Task: estimate the the Boltzmann equation for a metal (on r2SCAN's electron-phonon coupling, with PBEsol's spin-orbit correction) result for W₃B₂ in #65 (spin-orbit: if heavy).
Answer: r2SCAN electron-phonon resistivity at room temperature, SOC-corrected where applicable 16.09 μΩ cm, minimum over directions of the phonon-limited resistivity ρ at room temperature (r2SCAN, with SOC correction if any) 15.18 μΩ cm, maximum-to-minimum directional resistivity ratio from r2SCAN with any spin-orbit coupling correction 1.17, electron MFP at room temperature (r²SCAN, incl. SOC correction if any) 5.6 nm, Drude relaxation time at room temperature 7.03 fs and 300 K resistivity of 8-nm-wide square nanowires from r2SCAN, corrected for spin-orbit interaction where applicable 25.1 μΩ cm

Task: estimate the the Boltzmann equation for a metal (on r2SCAN's electron-phonon coupling, with PBEsol's spin-orbit correction) result for HfZrAsTe in #160 (spin-orbit: if heavy).
Answer: r2SCAN electron-phonon resistivity at room temperature, SOC-corrected where applicable 49.14 μΩ cm, minimum over directions of the phonon-limited resistivity ρ at room temperature (r2SCAN, with SOC correction if any) 41.00 μΩ cm, maximum-to-minimum directional resistivity ratio from r2SCAN with any spin-orbit coupling correction 1.33, electron MFP at room temperature (r²SCAN, incl. SOC correction if any) 3.1 nm, Drude relaxation time at room temperature 5.3 fs and 300 K resistivity of 8-nm-wide square nanowires from r2SCAN, corrected for spin-orbit interaction where applicable 53.7 μΩ cm